First-principles data

- orthorhombic Sr16MnV7O32 (space group Pmmm): r2SCAN+U density 5.20 g/cm^3
- amorphous AlSiZrOx (Al:Si:Zr = 70:25:5): r2SCAN+rVV10 (remark: a learned potential made the glass) isochoric specific heat capacity from harmonic phonons at 500 K 0.953 J/(g K), isochoric specific heat capacity from harmonic phonons at 600 K 1.01 J/(g K)
- tetragonal Nb4CoNi (space group I422): DFT (r2SCAN) closest Co–Ni contact distance 2.46 angstrom, closest Nb–Co contact distance 2.62 angstrom
- hexagonal Y5Si3H (space group P6_3/mcm): DFT (r2SCAN) calculated band gap E_g 0.0 eV